| Formula | Space group | Method | ρph(300 K) along the best-conducting direction (r2SCAN) [uOhm cm] | Maximum-to-minimum directional resistivity ratio from the r²SCAN functional | ρph(77 K) from Ziman's formula with r2SCAN [uOhm cm] | Temperature coefficient of resistivity (TCR) due to electron-phonon scattering at 300 K, calculated with r2SCAN [% per K] | Drude relaxation time at 300 K (r2SCAN) [fs] | Plasma energy ħω_p (r2SCAN) [eV] |
|---|---|---|---|---|---|---|---|---|
| ZrSiTe (zirconium silicon telluride) | P4/nmm, no. 129 | DFT (r2SCAN) | 13.15 | 12.61 | 2.03 | 0.39 | 21.1 | 3.50 |